Ag5PS4Cl2 (#38) by r²SCAN => volume of the unit cell 517.2 Å³, number of atoms in the cell 24
hauerite (MnS2) (Pa-3) by revTPSS => volume of the conventional unit cell 214.6 Å³, number of formula units Z 4
Co3Fe (#221) by PBE (remark: not the ground state; doubtful) => unit cell volume 44.84 Å³, number of formula units Z 1
WTi3 (#65) by LDA => cell volume (8 atoms) 126.3 Å³
Zn4SeS3 (P-43m) by r²SCAN => unit cell volume 162.7 Å³, number of atoms in the cell 8, volume per atom 20.34 Å³
Fe4As3PSe4 (#1) by r²SCAN => conventional cell volume 184.5 Å³, number of atoms in the cell 12
TaRhAuZn (#99) by r²SCAN => volume of the unit cell 61.76 Å³, number of formula units Z 1
Mn7F16 (#12) by r2SCAN+U => cell volume (Z = 2) 613.6 Å³
PtInSn (#216) by RPBE => unit cell volume (12 atoms) 279.1 Å³
HfRh3 (Pm-3m) by BLYP => cell volume 64.36 Å³, number of atoms in the cell 4
Na4Cu(P3O9)2·4H2O (#2) by r²SCAN => conventional cell volume 444.8 Å³, number of atoms in the cell 41
AgSi2P3 (#36) by HSE06+D3 => unit cell volume 449.0 Å³, number of formula units Z 4
AuNi (#129) by MACE-MPA-0 (machine-learned potential) => conventional cell volume 58.38 Å³, number of atoms in the cell 4
CuCd2InS4 (#82) by HSE06 => cell volume V 375.2 Å³, number of formula units Z 2, volume per atom 23.45 Å³
AlNbO4 (#13) by r²SCAN => volume of the unit cell (Z = 2) 121.4 Å³, volume per atom 10.12 Å³
Cs5(O2)F5 (#12) by HSE06+D3 => unit-cell volume 640.3 Å³, number of atoms in the cell 24